Calculated properties

* melt-quenched amorphous boron silicon aluminum oxide (Si/(B+Si+Al) = 0.37, Al/(B+Si+Al) = 0.23): r2SCAN+rVV10 (remark: a learned potential made the glass) density 2.228 g cm⁻³, elastic modulus (E) 56.027 GPa, mean cation coordination number 3.640, mean bond distance 1.573 Å, formation energy per atom (E$_{form}$) -2.824 eV/atom
* Cr2Co2SiGe [P-3m1], 2 + 2 superlattice: DFT-PBEsol density 7.795 g cm⁻³, mean nearest-neighbour (NN) spacing 2.358 Å, unit-cell parameter a 4.002 Å, c lattice constant 9.907 Å, mean bond length at the Ge site for 11-fold coordination 2.535 Å, mean bond length at the Si site for 11-fold coordination 2.488 Å
* Fe$_3$Mn$_2$Li$_5$O$_{10}$ [C2/c, No. 15]: r2SCAN+U density 4.37 g cm⁻³, energy above the convex hull of competing phases 16 meV atom⁻¹
* Pb$_2$Ni$_2$MgLa [P$\bar{3}$m1, No. 164]: DFT-r2SCAN density 8.94 g cm⁻³, energy above the convex hull of competing phases 99 meV atom⁻¹, cohesive energy per atom 3.74 eV/atom, DOS(E$_F$) 0.51 per eV per atom